{"compound": "C6H12MgO14P2", "space_group": "P-1", "method": "r2SCAN+rVV10", "elastic modulus c24 [GPa]": -4.2, "elastic modulus c25 [GPa]": -1.8, "elastic modulus c26 [GPa]": 2.9, "elastic modulus c34 [GPa]": -1.4, "elastic modulus c35 [GPa]": -15.9, "elastic modulus c36 [GPa]": -3.5}
{"compound": "ErVO4", "space_group": "I41/amd", "method": "BEEF-vdW", "enthalpy of formation [eV per atom]": -3.07}
{"compound": "Zn2Co2FeO5", "space_group": "C2", "method": "r2SCAN+U", "highest magnetic moment on any atom [μ_B]": 3.25, "magnetization [T]": 0.19, "FM stabilisation energy against the most favourable competing order [meV per magnetic atom]": -77}
{"compound": "Hf3FeC", "space_group": "Cmcm", "method": "DFT-r2SCAN", "magnetic moment per atom [μ_B/atom]": 0.00}
{"compound": "Al3VO4Cl4", "space_group": "Fmm2", "system": "on the lattice of Sc3VO4Cl4", "method": "rVV10", "lowest optical phonon frequency at Γ (imaginary shown as negative) [cm-1]": -46.09}
{"compound": "ordered HgSe0.2S0.8", "space_group": "P3m1, trigonal", "system": "hole-type charge carriers", "method": "r2SCAN+SOC", "remark": "The undoped crystal's own electrons and holes change the coefficient by 10 μV/K or more up to 10¹⁹ per cm³ at 300 K, up to 10²⁰ at 600 K and up to 10²⁰ at 900 K, and the second set's often at heavier doping and lower temperature too. Those values, of which some even have their sign reversed, hang on the gap, and on giving electrons and holes the same relaxation time. r2SCAN can close a real gap", "Seebeck coefficient S at T = 300 K and doping concentration 1e+18 cm⁻³ [μV K⁻¹]": -92, "Seebeck coefficient S at T = 300 K and doping concentration 1e+20 cm⁻³ [μV K⁻¹]": 100, "Seebeck coefficient S at T = 300 K and doping concentration 1e+21 cm⁻³ [μV K⁻¹]": 39}
{"compound": "Lu2O5Ti", "space_group": "Cmcm, orthorhombic", "method": "r2SCAN+SOC", "SOC-induced valence-band spin splitting [meV]": 0.00, "spin-splitting parameter α of the valence band [eV Å]": 0.00, "conduction band spin-splitting energy [meV]": 0.00, "conduction-band spin-splitting coefficient α [eV Å]": 0.00}
{"compound": "AgSnTb", "space_group": "P63mc, hexagonal", "method": "DFT-r2SCAN", "reflectance at a wavelength of 450 nm [%]": 47, "reflectance at a wavelength of 550 nm [%]": 55, "reflectance at a wavelength of 633 nm [%]": 58, "reflectance at a wavelength of 650 nm [%]": 57}
{"compound": "Se2TlY", "space_group": "R-3m, rhombohedral", "method": "DFT-HSE06", "computed direct band gap [eV]": 2.58, "bandgap calculated with spin–orbit coupling (SOC) [eV]": 1.62, "computed minimum vertical band gap in the presence of SOC [eV]": 2.43}
{"compound": "CPbTh2", "space_group": "R-3m, rhombohedral", "method": "DFT-r2SCAN", "number of electrons in occupied 6d states per Th atom": 2.6, "number of electrons in occupied 5f states per Th atom": 0.5, "occupied Th 5f band centre relative to E_F [eV]": -1.77, "number of electrons in occupied 6s states per Pb atom": 1.6, "occupied Pb 6s band centre relative to E_F [eV]": -8.49, "number of electrons in occupied 6p states per Pb atom": 2.6}
{"compound": "AgF6Na", "space_group": "R-3, rhombohedral", "method": "DFT-r2SCAN", "elastic modulus c11 [GPa]": 30.3, "elastic modulus c12 [GPa]": 8.3, "elastic modulus c13 [GPa]": 15.3, "elastic modulus c33 [GPa]": 33.4, "elastic modulus c44 [GPa]": 16.8, "elastic modulus c14 [GPa]": -6.9}
{"compound": "CoSi2TiZr", "space_group": "F222, orthorhombic", "method": "DFT-PBEsol", "remark": "doubtful: it relaxed to a cell whose proportions differ from the given one's by over 8%", "density of states within about 0.4 eV of the Fermi energy [states/eV per atom]": 0.887, "spin polarization near E_F [%]": 16.47, "Voigt–Reuss–Hill shear modulus [GPa]": 52.48, "E_Hill [GPa]": 141.7, "maximum local spin moment [μ_B]": 0.568, "isotropic Poisson ratio (VRH)": 0.350}